Simulation summary

Q: What does r2SCAN give for the (010) face of cryolite-type sodium aluminum hexahydride (H-terminated, with H and NaH beneath)?
A: The surface relaxation Δz of the outer H atoms (relative to the slab center, outward positive) is -0.17 angstrom.

Q: What does r2SCAN give for Tl$_2$CaF$_8$ in C2/m?
A: The zz component of the Tl electric-field-gradient tensor in its principal axis system is -18.4 ×10²¹ V/m², the (V$_{xx}$ − V$_{yy}$)/V$_{zz}$ at the Tl site is 0.41, the zz component of the Ca electric-field-gradient tensor in its principal axis system is 3.79 ×10²¹ V/m², the (V$_{xx}$ − V$_{yy}$)/V$_{zz}$ at the Ca site is 0.29, the absolute value of the nuclear quadrupole coupling constant of calcium is 3.74 MHz and the highest NQR transition frequency for Ca is 0.794 MHz.

Q: What does r2SCAN give for BaZn$_3$(CO$_3$)$_4$ in R32?
A: The rigidity modulus is 27.7 GPa, the modulus of elasticity is 76.6 GPa, the transverse contraction ratio is 0.38, the volumetric mass density is 4.34 g/cm^3, the incompressibility K is 103 GPa and the universal elastic anisotropy index is 0.51.

Q: What does r2SCAN give for Cs$_2$CdV$_2$O$_6$Cl$_2$ in Cm?
A: The ΔE$_{hull}$ is 0.0 meV atom⁻¹, the E$_{coh}$ is 4.73 eV atom⁻¹ and the volumetric mass density is 3.90 g/cm^3.

Task: estimate the SevenNet-0 (machine-learned potential) result for RuCu$_3$Al$_6$ in P3m1.
Answer: Hill-averaged shear modulus G$_H$ 25.16 GPa, Hill Young's modulus E$_H$ 70.16 GPa, C11 139.9 GPa, C12 97.99 GPa, C13 85.56 GPa and C33 183.3 GPa

Task: estimate the r2SCAN result for TiV$_2$Co in Immm.
Answer: reflectance at a wavelength of 450 nm 55 %, reflectance at a wavelength of 550 nm 58 %, reflectance at a wavelength of 633 nm 60 % and reflectance at a wavelength of 650 nm 60 %

Q: What does TASK give for RbMgAuSe$_2$ in P2/c (constrained to the KMgAuSe$_2$ lattice)?
A: The computed lowest direct bandgap is 3.679 eV.

Task: estimate the r2SCAN result for $\mathrm{Va_{N}}^{0}$ in HfZr$_4$N in C2/c (at the N-rich extreme).
Answer: E$_{form}$ 4.0 eV